Simulation summary

Calculations on BN [P63/mmc] (carriers: holes) with a thermal average over PBEsol's bands (fitted to HSE06's) yield a hole transport effective mass m*_σ from HSE06 bands of 1.630 m₀.
With r2SCAN+rVV10 with HSE06 band edges, we obtain for Se-site N (NSe) in AuBaLaSe2Te [Cmcm] (remark: further charges may be stable) a (0/1-) charge transition level above the VBM of 0.21 eV and a (0/1-) charge transition level below the CBM of 1.55 eV.
With r2SCAN+rVV10, we obtain for Br7Li3Sr2 [Cmc21] a calculated band gap E_g of 4.58 eV.
Calculations on Li-site Ni (NiLi) in orthorhombic InLiSe2 with DD-RSH-CAM yield a (1+/0) charge transition level above the VBM of 3.05 eV and a (1+/0) charge transition level below the CBM of 0.26 eV.
Calculations on Fe(NH3)2C2O4 [C2/c] with r2SCAN+U+rVV10 yield a constant-volume specific heat capacity at 298 K of 1.04 J/g·K.
Calculations on FeRu3Ti4 [Pmmm] with r²SCAN yield a log-log slope of magnetic moment versus volume of 6.65 and a bulk modulus B of 209 GPa.
Calculations on C2InNb4Se [P-6m2] with PET-OMAD-S (machine-learned potential) yield a volume per atom of 14.9 Å3/atom.
With r²SCAN, we obtain for Al3CrNi2 [P4/mmm] (biaxial ε_∥ = +1%, (001) plane) (remark: not the ground state) a volume per atom of 12.5 Å3/atom.